r2SCAN run on NbGeSb in P4/nmm finished: electronic DOS at the Fermi energy = 0.23 per eV per atom